cubic calcium titanate by HSE06 -> formation energy -3.2 eV atom⁻¹ [measured: CaTiO3 (Pnma): formation enthalpy -397.4 kcal/mol]